First-principles data

orthorhombic K$_{2}$CuVSe$_{4}$ in Fddd, No. 70; r2SCAN+rVV10; density ρ: 3.95 g/cm³; E$_{hull}$ (compound itself excluded from the hull): -17 meV per atom; E$_{coh}$: 3.75 eV per atom